DFT results

DFT-r2SCAN predicts that a (201)-oriented post-titanite CaGe₂O₅ surface (O-terminated, with O and CaGe₂O₂ beneath) has a surface energy of 1.20 J/m².